[PBE+U] Cs4CdNi3F12 [R-3m]: cell volume (hexagonal axes) = 1046 Å³, number of atoms in the cell = 60, volume per atom = 17.44 Å³
[DFT (r2SCAN)] YCu2Ge2 [I4/mmm]: unit cell volume = 166.9 Å³, number of atoms in the cell = 10
[DFT (r2SCAN)] ZrCoAs [R3m]: volume of the unit cell (hexagonal axes) = 428.2 Å³, number of formula units Z = 9, volume per atom = 15.86 Å³
[DFT (r2SCAN)] NaYIn2F6 [Fm-3m]: volume of the conventional unit cell = 682.8 Å³, number of formula units Z = 4, volume per atom = 17.07 Å³
[DFT (PBEsol)] Na2CdSnSe2S2 [C2]: cell volume V (16 atoms) = 447.1 Å³
[DFT (r2SCAN)] La2Ni2Ga [Cmmm]: volume of the unit cell (Z = 2) = 215.0 Å³
[DFT (r2SCAN)] Cd2Ru2O7 [Fd-3m]: unit cell volume = 1041 Å³, number of atoms in the cell = 88
[r²SCAN+D3(BJ)-ATM+SOC] Rh3Hg2Sb [P-3m1]: unit cell volume (6 atoms) = 99.98 Å³
[DFT (r2SCAN)] NaGdZn6Ni8(CN)32 [I-4]: cell volume (Z = 2) = 2976 Å³, volume per atom = 18.60 Å³
[vdW-DF-C09] NbAg5Sn2 [Pmm2]: unit-cell volume (8 atoms) = 148.1 Å³
[DFT (r2SCAN)] TiAl9 [Cmmm]: unit cell volume = 316.2 Å³, number of formula units Z = 2
[MEAM (force field)] Cu3Au-type PdCu3: unit cell volume (4 atoms) = 48.19 Å³
[PET-OMat-S (machine-learned potential)] Mo4InSe8 [F-43m]: unit cell volume = 1131 Å³, number of atoms in the cell = 52
[PET-MAD-S 1.6 (machine-learned potential)] Ge3C [P-3m1]: unit cell volume = 137.0 Å³, number of formula units Z = 2, volume per atom = 17.13 Å³
[rVV10] PbMgS2 [P-6m2]: unit cell volume (8 atoms) = 238.9 Å³
[r²SCAN+rVV10] AuPt3 [Pmmm]: unit cell volume = 62.40 Å³, number of formula units Z = 1
[DFT (r2SCAN)] HfAg4Zn5 [P4/mmm]: cell volume (10 atoms) = 159.4 Å³
[DFT (r2SCAN)] Ca2LaGaS5 [Cmc21]: cell volume (36 atoms) = 820.1 Å³
[r²SCAN+D3(BJ)-ATM] Ba4Zn2SbAsBi2 [Cm]: volume of the conventional unit cell = 728.9 Å³, number of formula units Z = 2
[r²SCAN+rVV10] CsInO2 [Pbca]: volume of the conventional unit cell (Z = 16) = 1320 Å³, volume per atom = 20.63 Å³
[hybrid DFT (HSE06)] LaAgGa2 [Cmcm]: cell volume V = 345.9 Å³, number of atoms in the cell = 16, volume per atom = 21.62 Å³
[TPSS] hexagonal HfB2: cell volume V = 29.47 Å³, number of formula units Z = 1
[PET-OMat-S (machine-learned potential)] Ga4NP2As [I-42m]: cell volume (Z = 2) = 299.5 Å³
[PET-OMat-S (machine-learned potential)] CaCuFeGe2 [I-4m2] (remark: not the ground state): unit cell volume (10 atoms) = 175.3 Å³
[hybrid DFT (HSE06)] Cs3Rb2AuSbP [R3m]: conventional cell volume (hexagonal axes) = 969.8 Å³, number of atoms in the cell = 24
[r²SCAN+rVV10] Ba2ZrTe4 [P21/m]: cell volume = 557.8 Å³, number of formula units Z = 2
[DFT (PBEsol)] MgHg5S2Te4 [P3m1]: unit cell volume = 374.6 Å³, number of formula units Z = 1
[DFT (PBEsol)] Rb2PdSe2 [Immm]: cell volume V (10 atoms) = 286.2 Å³
[DFT (PBEsol)] FrLuO2 [P63/mmc]: unit cell volume = 143.5 Å³, number of formula units Z = 2
[hybrid DFT (HSE06)] PbGeSi [P-3m1]: volume of the unit cell (6 atoms) = 161.7 Å³
[EAM (force field)] D019 Ti3Al: conventional cell volume = 142.4 Å³, number of formula units Z = 2
[DFT (PBEsol)] marcasite-type RuSb2: unit cell volume (6 atoms) = 126.0 Å³